## CaO₉P₃Tl (space group P6̄c2, hexagonal)
r2SCAN meta-GGA results
principal EFG component Vzz at the Tl site: 4.93 ×10²¹ V/m²
ηQ(Tl): 0.00
principal EFG component Vzz at the Ca site: -0.73 ×10²¹ V/m²
ηQ(Ca): 0.00
magnitude of e²qQ/h at the Ca site: 0.720 MHz
frequency of the uppermost Ca NQR line: 0.154 MHz

## Ge₄HfSc (space group Amm2, orthorhombic)
r2SCAN meta-GGA results
B0: 101 GPa

## In₂Rh₄YZn(001) (space group P4/mmm, tetragonal), top layer YIn, then 2 Rh and, on the other side, top layer 2 Rh, then ZnIn
r2SCAN meta-GGA results
surface energy γ̄ (mean of top and bottom surfaces): 2.07 J/m²
mean surface stress (fxx + fyy)/2 (tension positive): 1.7 N/m

## Ca₂GaNi₃Si₄ (space group P4̄m2, tetragonal)
r2SCAN meta-GGA results
Bader partial charge averaged over Ca sites: 1.36 e
Bader partial charge averaged over Ni sites: -0.73 e
Bader partial charge averaged over Ga sites: 0.05 e
Bader partial charge averaged over Si sites: -0.14 e

## double perovskite La₂NaO₆Ta, ε_biax = -1.6% in the (010) plane
r2SCAN meta-GGA results
lowest q = 0 optical phonon frequency ν_opt (minus sign if imaginary): 65.31 cm-1
direction-averaged optical dielectric constant: 4.219
static refractive index n(0) averaged over directions: 2.054

## yttrium hafnate pyrochlore
r2SCAN meta-GGA results
dominant Raman mode frequency: 311 cm-1
percent of the area under the Raman spectrum due to the strongest band: 58
scattering efficiency of the strongest Raman line: 170 ×10⁻⁹ per cm per sr
total Raman scattering efficiency: 290 ×10⁻⁹ per cm per sr
mean optical dielectric constant: 4.20

## SmCuO2 (space group R-3m)
r2SCAN meta-GGA results
B0: 123 GPa

## CsBiNb2O7 (space group Pmc21)
r2SCAN meta-GGA results
spontaneous polarization: 36.0 μC/cm²
ferroelectric switching barrier (upper bound): 48.7 meV per atom
upper bound on the polar well depth: 48.7 meV per atom
upper bound on the theoretical polarization switching field: 21.3 MV/cm
energy of the nonpolar reference structure relative to the polar phase: 48.7 meV per atom

## Mo₂S₃Te, 2D slab
r2SCAN meta-GGA results
remark: doubtful
conduction band minimum below the vacuum level: 4.75 eV

## CaCuZnGe2 (space group I-4m2)
r2SCAN meta-GGA results
principal EFG component Vzz at the Ge site: 5.06 ×10²¹ V/m²
ηQ(Ge): 0.24
magnitude of e²qQ/h at the Ge site: 24.0 MHz
frequency of the uppermost Ge NQR line: 3.98 MHz

## chalcopyrite silver aluminum ditelluride, Hᵢ
the study of a defect (r2SCAN, against HSE06's band edges) results
energy of formation of the defect with the Fermi energy at the gap centre, in the growth limit that favours it: 1.78 eV

## CrNi₁₄V (space group P4/mmm, tetragonal)
r2SCAN meta-GGA results
first-neighbor distance r(Ni–Ni): 2.46 Å
closest Cr–Ni contact distance: 2.48 Å
closest V–Ni contact distance: 2.48 Å

## KRbSnTe₄Zn (space group I222, orthorhombic)
DFT (PBEsol) results
remark: doubtful
direction-averaged optical dielectric constant: 8.521
static refractive index n(0) averaged over directions: 2.919

## BaSe₃(100) [P4̄2₁m] on InN(0001)A [P6₃mc]
r2SCAN+rVV10 with HSE06 band edges results
valence band offset ΔEv (positive if lower in InN): 0.41 eV
conduction band offset ΔEc (positive if lower in InN): 1.58 eV

## β-Ga₂O₃(001) covered by Ag₃Sn
r2SCAN meta-GGA results
specific interfacial energy: 1.36 J/m²

## AgCrS₄Ti (space group I2₁2₁2₁, orthorhombic)
r2SCAN meta-GGA results
E_hull: 4 meV per atom
cohesion energy: 4.33 eV per atom
theoretical density: 4.14 g/cm^3